First-principles data

Formula & Symmetry & System & Method & Result \\
\hline
Pd$_2$Pt$_3$Ga$_8$ & Cmmm & - & r²SCAN & ρλ along the worst axis 15.7 ×10⁻¹⁶ Ω m² \\
Rb$_2$MnSnS$_4$ & I$\bar{4}$ & - & r²SCAN+rVV10 & m$_e$* (∥ ab) 1.6 m_e; m$_e$*[001] 4.4 m_e \\
CoSn & P6/mmm & - & r²SCAN & mean CLTE (100 K) 7.3 ×10⁻⁶ K⁻¹; mean CLTE (200 K) 10.4 ×10⁻⁶ K⁻¹; mean CLTE (300 K) 11.2 ×10⁻⁶ K⁻¹; mean CLTE (400 K) 11.5 ×10⁻⁶ K⁻¹; mean CLTE (500 K) 11.6 ×10⁻⁶ K⁻¹; mean CLTE (700 K) 11.8 ×10⁻⁶ K⁻¹ \\
ordered CdS$_{0.4}$Se$_{0.6}$ & R3m & biaxially strained by +0.5% in the (0001) plane & HSE06 & ε$_{zz}$ (z normal to the (0001) plane) -0.415 % \\